DFT results

We ran r²SCAN on LiN (lithium nitride) [#71] and found that its cell volume (8 atoms) is 72.16 Å³ and its volume per atom is 9.020 Å³.
When Eu2OF2 [#164] is calculated with r²SCAN, the conventional cell volume is 80.85 Å³, the number of formula units Z is 1 and the volume per atom is 16.17 Å³.
When Mn(NH2)2 [#137] is calculated with r²SCAN+rVV10, the cell volume is 481.6 Å³ and the number of atoms in the cell is 56.
We ran MACE-MPA-0 (machine-learned potential) on RbAgH2Br4 [I222] and found that its unit-cell volume is 485.7 Å³ and its number of atoms in the cell is 16.
We ran rev-vdW-DF2 on Ge4SSe3 [Pm] and found that its unit cell volume is 183.8 Å³ and its number of atoms in the cell is 8.
When KRbIn2As2O [#8] is calculated with r²SCAN, the cell volume V is 376.7 Å³, the number of formula units Z is 2 and the volume per atom is 26.91 Å³.
We ran GGA-PBE on BAl2N3 [#186] and found that its volume of the unit cell is 109.5 Å³ and its number of atoms in the cell is 12.
When CaLa2O4 (calcium lanthanum oxide) [#227] is calculated with r²SCAN, the cell volume (Z = 8) is 1043 Å³.
We ran PET-OMat-S (machine-learned potential) on Co2NCl [#156] and found that its unit cell volume (4 atoms) is 51.53 Å³.
We ran WC on La2S3 (lanthanum sulfide) [#148] and found that its unit cell volume (hexagonal axes) is 927.9 Å³, its number of atoms in the cell is 30 and its volume per atom is 30.93 Å³.
We ran MACE-MPA-0 (machine-learned potential) on intermetallic Mo8Pd [#139] and found that its volume of the conventional unit cell is 282.5 Å³ and its number of formula units Z is 2.
We ran r²SCAN on HfZr3NbN5 (hafnium zirconium niobium nitride) [#44] and found that its conventional cell volume is 233.6 Å³ and its number of atoms in the cell is 20.
We ran r²SCAN on cubic HfW2O8 and found that its unit cell volume (44 atoms) is 771.3 Å³.
We ran r²SCANh on InNbO4 [P2/c] and found that its cell volume is 143.8 Å³ and its number of formula units Z is 2.
When ZrSi3O8 [P3m1] is calculated with rigid-ion Morse (force field), the unit cell volume (Z = 1) is 245.5 Å³.
We ran PET-OMAD-S (machine-learned potential) on intermetallic Au2PdIn [#156] and found that its unit cell volume (4 atoms) is 70.22 Å³.
We ran r²SCAN on Sr2CoIr2 [Immm] and found that its unit-cell volume is 221.6 Å³ and its number of formula units Z is 2.
We ran GGA-PBE on VWO5 (vanadium tungsten oxide) [#107] and found that its cell volume V (14 atoms) is 233.7 Å³.
We ran GGA-PBE on ZrSi4C5 [R3m] and found that its volume of the unit cell (hexagonal axes, Z = 3) is 337.5 Å³.
We ran SCAN+rVV10 on SnTe2 (tin telluride) [#139] and found that its cell volume V is 375.7 Å³ and its number of atoms in the cell is 12.
We ran r²SCAN on Sc2Ni3Si (scandium nickel silicide) [#194] and found that its unit cell volume (Z = 2) is 163.4 Å³.
When GeH4 [#217] is calculated with HSE06+D3 (remark: doubtful: two programs disagree under rev-vdW-DF2), the volume of the conventional unit cell is 157.5 Å³, the number of atoms in the cell is 10 and the volume per atom is 15.75 Å³.
We ran MACE-MPA-0+D3(BJ) (machine-learned potential) on InAgP2O6 [#5] and found that its unit cell volume is 277.3 Å³, its number of formula units Z is 2 and its volume per atom is 13.87 Å³.
We ran r²SCAN+rVV10 on W3O5(PO4)2 [P21/c] and found that its volume of the conventional unit cell is 495.7 Å³ and its number of atoms in the cell is 36.